Simulation summary

4H-carborundum (P6<sub>3</sub>mc, no. 186); r2SCAN+D3(BJ); volume of the unit cell 81.75 Å³; number of atoms in the cell 8; volume per atom 10.22 Å³
Y6Ni2Cd (Immm); PBE; volume of the unit cell 916.2 Å³; number of formula units Z 4